First-principles data

Co₂PtNiSi₂ in No. 115 by DFT-PBEsol => unit cell volume (6 atoms) 76.36 Å³
Cs4Au2PAs in Amm2 by PET-MAD-S 1.6 (machine-learned potential) => unit cell volume 578.6 Å³, number of formula units Z 2, volume per atom 36.16 Å³
TaOs in No. 15 by DFT-PBEsol => unit cell volume 126.7 Å³, number of atoms in the cell 8, volume per atom 15.84 Å³
MgIn₂S₄ in No. 121 by DFT-PBEsol => unit cell volume 345.4 Å³, number of formula units Z 2
CaMg₃Ni₈ in No. 160 by DFT-r2SCAN => unit cell volume (hexagonal axes) 482.0 Å³, number of atoms in the cell 36
Rb₃CrI₅Cl in No. 6 by r2SCAN+rVV10 => unit cell volume 401.6 Å³, number of atoms in the cell 10
Pb₃Hg₂S₄Te in No. 44 by DFT-PBEsol (remark: doubtful: it relaxed to a cell whose proportions differ from the given one's by over 8%) => unit cell volume 653.0 Å³, number of formula units Z 2, volume per atom 32.65 Å³
Na3N in P6/mmm by DFT-r2SCAN => unit cell volume 79.48 Å³, number of atoms in the cell 4
NaCuNpTe₃ in No. 63 by r2SCAN+rVV10 => unit cell volume (Z = 4) 693.4 Å³, volume per atom 28.89 Å³
Hg₃Zn₃Se₃Te₂S in No. 157 by PET-OMAD-S (machine-learned potential) => unit cell volume (Z = 1) 319.4 Å³
cinnabar (HgS) in P3121 by PET-MAD-S 1.6 (machine-learned potential) => unit cell volume (Z = 3) 150.0 Å³
Cu2ZrS3 in P21/m by MACE-MPA-0+D3(BJ) (machine-learned potential) (remark: doubtful: this method may have relaxed the cell to another structure than the given one) => unit cell volume 211.9 Å³, number of formula units Z 2, volume per atom 17.66 Å³
ErHS in No. 187 by DFT-r2SCAN => unit cell volume 43.59 Å³, number of atoms in the cell 3, volume per atom 14.53 Å³
Y₂TaNbO₈ in No. 3 by SevenNet-0 (machine-learned potential) => unit cell volume 152.3 Å³, number of atoms in the cell 12
TiPtTe₄ in No. 164 by rVV10 => unit cell volume 166.7 Å³, number of atoms in the cell 6
IrGeP in No. 31 by r2SCAN+SOC => unit cell volume 95.49 Å³, number of atoms in the cell 6
Ni₃Ga₂Ge in No. 191 by DFT-r2SCAN => unit cell volume 166.0 Å³, number of atoms in the cell 12
Hf₂Nb₂CN₃ in No. 123 by SevenNet-0 (machine-learned potential) => unit cell volume 91.93 Å³, number of formula units Z 1
YTiO₃ in No. 161 by DFT (LDA) => unit cell volume (hexagonal axes) 340.7 Å³, number of atoms in the cell 30
VRh2As12 in C2/c by DFT-PBE => unit cell volume (Z = 4) 1141 Å³
FeSe in No. 166 by SevenNet-0 (machine-learned potential) (remark: doubtful: it relaxed to a cell whose proportions differ from the given one's by over 8%) => unit cell volume (hexagonal axes, 6 atoms) 89.87 Å³
NaAlTe₂ in No. 122 by DFT-PBEsol => unit cell volume (Z = 4) 528.2 Å³, volume per atom 33.01 Å³
AsS₂ in No. 5 by PET-MAD-S 1.6+D3(BJ) (machine-learned potential) => unit cell volume (24 atoms) 572.0 Å³
V₂Os₇C in No. 187 by DFT-r2SCAN => unit cell volume 259.2 Å³, number of atoms in the cell 20, volume per atom 12.96 Å³
LBO (LiB₃O₅) by r2SCAN+rVV10 => unit cell volume 315.4 Å³, number of atoms in the cell 36, volume per atom 8.760 Å³
BaAuInGa₂ in No. 44 by DFT-PBEsol => unit cell volume 236.4 Å³, number of atoms in the cell 10
FePt₂Ni in No. 123 by DFT-PBEsol => unit cell volume (Z = 1) 52.70 Å³
Fr3HF2 in P-3m1 by DFT-PBEsol => unit cell volume (6 atoms) 176.7 Å³
MgCe2Cu2 in P4/mbm by SevenNet-l3i5 (machine-learned potential) => unit cell volume (Z = 2) 221.7 Å³
TiW₃ in No. 10 by r2SCAN+D3(BJ)-ATM => unit cell volume 63.00 Å³, number of formula units Z 1
ZrWTe₈ in No. 89 by DFT-PBE => unit cell volume (Z = 1) 306.9 Å³
TiPt6Pd in P4/mmm by DFT-r2SCAN => unit cell volume (8 atoms) 120.7 Å³